When Sc2O2Se (space group P-3m1, No. 164) is calculated with DFT (r2SCAN), the elastic stiffness C11 is 226 GPa, the elastic stiffness C12 is 91.6 GPa, the elastic stiffness C13 is 89.0 GPa, the elastic stiffness C33 is 245 GPa, the elastic stiffness C44 is 91.3 GPa and the elastic stiffness C14 is 13.9 GPa. We ran DFT (r2SCAN) on ScPtAl2 (space group Cmcm) and found that its elastic stiffness C11 is 222 GPa, its elastic stiffness C12 is 78.8 GPa, its elastic stiffness C13 is 109 GPa, its elastic stiffness C22 is 214 GPa, its elastic stiffness C23 is 75.2 GPa and its elastic stiffness C33 is 165 GPa. When C2H3KS3 (space group P21/c) is calculated with r2SCAN+rVV10, the elastic stiffness C11 is 23.1 GPa, the elastic stiffness C12 is 6.6 GPa, the elastic stiffness C13 is 5.0 GPa, the elastic stiffness C22 is 23.4 GPa, the elastic stiffness C23 is 8.1 GPa and the elastic stiffness C33 is 22.8 GPa. We ran DFT (r2SCAN) on CaRuIrC2 (space group I-4m2, No. 119) and found that its elastic stiffness C11 is 293 GPa, its elastic stiffness C12 is 179 GPa, its elastic stiffness C13 is 50.3 GPa, its elastic stiffness C33 is 149 GPa, its elastic stiffness C44 is 10.6 GPa and its elastic stiffness C66 is 189 GPa. When CsNb4Cl11 (space group Pmma) is calculated with DFT (r2SCAN), the elastic stiffness C11 is 78.0 GPa, the elastic stiffness C12 is 21.3 GPa, the elastic stiffness C13 is 11.5 GPa, the elastic stiffness C22 is 76.9 GPa, the elastic stiffness C23 is 7.1 GPa and the elastic stiffness C33 is 18.1 GPa. We ran DFT (r2SCAN) on Ca3Au4Zn2 (space group C2/m, No. 12) and found that its elastic stiffness C44 is 20.8 GPa, its elastic stiffness C55 is 24.9 GPa, its elastic stiffness C66 is 25.3 GPa, its elastic stiffness C15 is -6.5 GPa, its elastic stiffness C25 is -17.3 GPa and its elastic stiffness C35 is -11.9 GPa. We ran DFT (r2SCAN) on Y2Ir2Ag (space group Immm, No. 71) and found that its elastic stiffness C11 is 183 GPa, its elastic stiffness C12 is 119 GPa, its elastic stiffness C13 is 81.1 GPa, its elastic stiffness C22 is 182 GPa, its elastic stiffness C23 is 79.1 GPa and its elastic stiffness C33 is 188 GPa. When Sc2Zr3Fe2 (space group C2/m, No. 12) is calculated with DFT (r2SCAN), the elastic stiffness C46 is 1.5 GPa. When C5H5CuN3O5 (space group Pnma) is calculated with r2SCAN+rVV10, the elastic stiffness C44 is 4.5 GPa, the elastic stiffness C55 is 10.7 GPa and the elastic stiffness C66 is 2.0 GPa. When Sc6Ge2Te3S (space group C2/m, No. 12) is calculated with DFT (r2SCAN), the elastic stiffness C11 is 165 GPa, the elastic stiffness C12 is 29.4 GPa, the elastic stiffness C13 is 34.8 GPa, the elastic stiffness C22 is 139 GPa, the elastic stiffness C23 is 59.0 GPa and the elastic stiffness C33 is 134 GPa. We ran DFT (r2SCAN) on Sc3In7 (space group C2/m, No. 12) and found that its elastic stiffness C46 is -3.8 GPa. When niobium trisulphide-I is calculated with r2SCAN+rVV10, the elastic stiffness C44 is 23.2 GPa, the elastic stiffness C55 is 8.9 GPa, the elastic stiffness C66 is 34.7 GPa, the elastic stiffness C14 is 0.5 GPa, the elastic stiffness C15 is -0.1 GPa and the elastic stiffness C16 is -0.2 GPa. When Pt2Ta9S6 (space group P-62m, No. 189) is calculated with DFT (r2SCAN), the elastic stiffness C11 is 198 GPa, the elastic stiffness C12 is 119 GPa, the elastic stiffness C13 is 104 GPa, the elastic stiffness C33 is 228 GPa and the elastic stiffness C44 is 69.0 GPa. When calcium titanium sulfide (CaTiS3) (space group P1, No. 1) is calculated with DFT (r2SCAN), the elastic stiffness C24 is 3.4 GPa, the elastic stiffness C25 is 3.6 GPa, the elastic stiffness C26 is 6.6 GPa, the elastic stiffness C34 is 0.1 GPa, the elastic stiffness C35 is 5.9 GPa and the elastic stiffness C36 is 3.6 GPa. We ran r2SCAN+U+rVV10 on C6H10CoN2O8 (space group C2/c, No. 15) and found that its elastic stiffness C11 is 48.4 GPa, its elastic stiffness C12 is 25.6 GPa, its elastic stiffness C13 is 27.9 GPa, its elastic stiffness C22 is 59.4 GPa, its elastic stiffness C23 is 15.4 GPa and its elastic stiffness C33 is 73.0 GPa. When Sc3Ta2NbC6 (space group C2/m, No. 12) is calculated with DFT (r2SCAN), the elastic stiffness C11 is 495 GPa, the elastic stiffness C12 is 117 GPa, the elastic stiffness C13 is 119 GPa, the elastic stiffness C22 is 496 GPa, the elastic stiffness C23 is 120 GPa and the elastic stiffness C33 is 465 GPa.